1. Li2Mg3Cl8 in C2/m: r2SCAN electron effective mass along b 0.39 m_0, electron effective mass me* at 5° from the (001) normal 0.40 m_0, electron effective mass me* at 5° from a 0.46 m_0